HSE run on Fe5Ir7 (Cmmm, no. 65) (remark: not the ground state) finished: total magnetic moment = 19.50 μB per formula unit
r2SCAN+rVV10 run on Ba16OTe15 (R3m) finished: total magnetic moment = 0.00 μB per formula unit
r2SCAN+rVV10 run on jacutingaite (HgPt2Se3) finished: total magnetic moment = 0.00 μB per formula unit
r2SCAN+U run on Ra3CaU2O9 (P-3m1) finished: total magnetic moment = 0.00 μB per formula unit
r2SCAN+rVV10 run on Eu2CrO4 (I4/mmm) finished: total magnetic moment = 0.00 μB per formula unit
GGA-PBEsol run on NbCo2Pt (P4/mmm, no. 123) finished: total magnetic moment = 0.72 μB per formula unit
r2SCAN+rVV10 run on HgZn4S5 (R3m, no. 160) finished: total magnetic moment = 0.00 μB per formula unit
HSE run on GaAl3O6 (Pmma, no. 51) finished: total magnetic moment = 0.00 μB per formula unit